DFT results

Compound & Symmetry & Theory & Remark & Result \\
\hline
CsMo₂O₃(PO₄)₂ & P2₁/c & r²SCAN+U & - & cell volume V (64 atoms) 1003 Å³ \\
K₂CrH₅ & P4/mmm & PET-OMat-S (machine-learned potential) & not the ground state & unit cell volume (Z = 1) 130.2 Å³ \\
TaNbO₅ & Cm & PET-OMAD-S (machine-learned potential) & - & unit cell volume 252.3 Å³; number of atoms in the cell 14; volume per atom 18.02 Å³ \\
Bi3FeO7 & C2221 & r²SCAN+rVV10 & - & cell volume V 593.6 Å³; number of atoms in the cell 44 \\
ordered Ga₀.₅Al₀.₅N & C2/m & PET-OMAD-S (machine-learned potential) & - & unit cell volume 167.2 Å³; number of atoms in the cell 16; volume per atom 10.45 Å³ \\
Cs3ClBr2 & P-3m1 & GGA-PBEsol & - & conventional cell volume (Z = 1) 268.2 Å³ \\
ordered Zn₀.₇₅Cd₀.₂₅Se & P4̄3m & Stillinger-Weber (force field) & - & unit cell volume (8 atoms) 191.2 Å³ \\
Ti₃Au₂In & P4/mmm & GGA-PBEsol & - & cell volume V (6 atoms) 102.2 Å³ \\
Ir₃S₈ & R3̄ & r²SCAN & - & volume of the conventional unit cell (hexagonal axes, 33 atoms) 552.2 Å³ \\
Pd₃Zn & Fm3̄m & r²SCAN & - & unit cell volume 235.2 Å³; number of atoms in the cell 16; volume per atom 14.70 Å³ \\
Zr₂S₃Se & Pm & r²SCAN+rVV10 & - & unit cell volume 141.6 Å³; number of formula units Z 1 \\
Cs3LaBr6 & Fm-3m & SevenNet-l3i5 (machine-learned potential) & - & unit cell volume 2055 Å³; number of formula units Z 4; volume per atom 51.36 Å³ \\